{"formula": "Ca2TaNO3", "sg": "Cmcm", "xc": "PBEsol", "unit-cell volume (Z = 4) [Å³]": 377.2}
{"formula": "HfScNb2", "sg": "Cmm2", "xc": "vdW-DF2", "unit-cell volume (8 atoms) [Å³]": 171.6}